According to Boltzmann equation in the hybrid HSE06, Ba6Gd2Te3O18 [P-3] (temperature: 300) has a mean relative phonon linewidth at 300 K (HSE06) of 5.0 % and a relative coherence contribution to the lattice thermal conductivity at 300 K (BTE, HSE06) of 36.41 %.

At the Boltzmann equation in the hybrid HSE06 level, Ba$_{3}$SnN [P2$_{1}$/c, no. 14] (temperature: 300) shows a mean relative phonon linewidth at 300 K (HSE06) of 5.4 % and a relative coherence contribution to the lattice thermal conductivity at 300 K (BTE, HSE06) of 29.77 %.